DFT results

Crystal	Symmetry	Functional	Shear modulus μ [GPa]	E [GPa]	Negative ratio of transverse to axial strain	Mass density [g/cm³]	Bulk modulus [GPa]	Universal elastic anisotropy index
Zr3Co2Ir	Cmmm	r2SCAN meta-GGA	64.5	170	0.32	9.47	157	0.12